At the DFT-r2SCAN level, Mn₂AuN (No. 194) shows an ω_p of 3.81 eV, a root-mean-square Fermi velocity of 4.41 ×10⁵ m/s, a product of electrical resistivity ρ and carrier mean free path λ of 16.4 ×10⁻¹⁶ Ω m², a minimum plasma frequency of 2.53 eV, a max. plasma freq. of 4.32 eV and a figure of merit ρλ along the optimal transport axis of 12.9 ×10⁻¹⁶ Ω m².
According to DFT-r2SCAN, ordered Ta₁.₅Nb₀.₅Co (No. 42) has an ω_p of 3.54 eV, a root-mean-square Fermi velocity of 3.06 ×10⁵ m/s, a product of electrical resistivity ρ and carrier mean free path λ of 13.0 ×10⁻¹⁶ Ω m², a minimum plasma frequency of 3.48 eV, a max. plasma freq. of 3.64 eV and a figure of merit ρλ along the optimal transport axis of 12.4 ×10⁻¹⁶ Ω m².